Calculated properties

We ran r²SCAN with HSE06 band edges on nitrogen substituting for sulfur in O7S3Si2Y4 (space group I41/amd, tetragonal) (site 16f at 0.35 0 0, in the growth that favours it most) and found that its formation energy at the VBM for charge state 0 is 3.85 eV and its formation energy at the VBM for charge state -1 is 4.68 eV.
We ran r2SCAN on ordered Ge0.5Sn0.5S0.5Te0.5 (space group P2/m, monoclinic) and found that its mean distance between the germanium site and the 6 closest atoms is 2.952 angstrom.
When amorphous 55.5In2O3-26.4Ga2O3-18.2SnO2 (mol%) is calculated with r²SCAN+rVV10 (remark: a learned potential made the glass; this method failed its lab check; its conductivities tend to be low), the kAF (T = 600 K) is 0.863 W/(m K).
When Cu3O6Sc (space group Cmmm, orthorhombic) (-1.5% uniaxial strain along [010], other dimensions held) is calculated with optB88-vdW, the DOS within ~0.2 eV of EF is 0.666 states/eV per atom.
When ordered LiMg0.5Hg0.375Zn0.125P (space group Pm, monoclinic) is calculated with r2SCAN, the density ρ is 4.17 g/cc, the energy relative to competing phases is 105 meV per atom and the crystal binding energy relative to isolated atoms is 2.64 eV atom⁻¹.
We ran WC on NaCl-type OSr and found that its computed bandgap is 3.22 eV. Experiment gives it a band gap of 5.8 eV.
We ran r²SCAN+rVV10 on a vertical MoTe2/HfNCl heterostructure of monolayers and found that its interlayer binding energy is 14.3 meV Å⁻², its vertical distance between the layers is 3.63 angstrom and its interface dipole Δ is 0.110 eV.
We ran r2SCAN on LaGd2Mg3Pd2Au (space group Amm2) and found that its N(EF) is 0.69 per eV per atom.
We ran HSE06 on B3CFe8 (space group P422, tetragonal) and found that its DOS within ~0.4 eV of EF is 0.285 states/eV per atom, its electron spin polarization in an energy window around EF is -23.26 % and its highest spin magnetic moment among all atomic sites is 2.991 Bohr magnetons.
When Li2NpSe4Tl2 (space group C2/m, monoclinic) is calculated with r²SCAN+rVV10, the computed smallest direct gap is 1.17 eV.
We ran PBE+U on FeO3Tb (space group Pnma, orthorhombic) (remark: 4f levels left out) and found that its computed bandgap is 2.11 eV.
When amorphous Si0.49Y0.3Al0.21O1.313N0.288 is calculated with r²SCAN+rVV10 (remark: a learned potential made the glass; this method failed its lab check; its conductivities tend to be low), the Allen–Feldman thermal conductivity κAF at 300 K is 0.867 W/(m K) and the thermal diffusivity at 300 K is 0.409 mm²/s.
We ran r2SCAN on AlCa2P3Pt7 (space group I-4m2, tetragonal) (remark: metallic, and in good metals electrons carry most of the heat) and found that its K/G is 2.95, its longitudinal speed of sound is 4.50 km/s, its transverse elastic wave velocity vt is 2.17 km/s, its mean sound speed is 2.44 km/s, its characteristic Debye temperature Θ is 285 K and its minimal lattice thermal conductivity (k_min) is 0.75 W/(m K).
When GaK2NaP2 (space group Ibam, orthorhombic) is calculated with r²SCAN with spin–orbit coupling, the thermoelectric power of the undoped crystal at 900 K with density-of-states scattering is -961 μV K⁻¹.
When SrZrSb2 (space group R-3m) is calculated with PET-OMAD-S (machine-learned potential), the Voigt–Reuss–Hill shear modulus is 28.91 GPa, the Hill Young's modulus EH is 74.02 GPa, the C11 is 91.03 GPa, the C12 is 28.75 GPa, the C13 is 46.12 GPa and the C33 is 82.25 GPa.
We ran r2SCAN on O2Pb (space group I41/amd, tetragonal) and found that its energy spacing of the two uppermost valence bands is 0.00 eV.